{"compound": "V9GaSn2", "space_group": "P-3c1", "system": "double counting: fixed, bands: pbesol, kelvin: 600", "method": "PBEsol+DMFT at 600 K with a fixed double counting", "magnetic-ion character at the poorer band edge in DMFT, set to 0 if gapless or if a wide band determines the gap [%]": 0.00, "electronic heat capacity coefficient by DMFT [mJ/(mol K²)]": 79}
{"compound": "ZnV3N", "space_group": "No. 63", "system": "double counting: fixed, bands: pbesol, kelvin: 600", "method": "PBEsol+DMFT at 600 K with a fixed double counting", "magnetic-ion character at the poorer band edge in DMFT, set to 0 if gapless or if a wide band determines the gap [%]": 0.00, "electronic heat capacity coefficient by DMFT [mJ/(mol K²)]": 10.5}